| formula | method | remark | work function of the separated electrode [eV] | unrelaxed work of separation [J/m²] |
|---|---|---|---|---|
| Al₂O₃/crystalline Nb₃TaC₄ interface, with 2 interfacial O atoms per nm² | DFT-r2SCAN | a learned potential made the glass | 5.443 | 2.559 |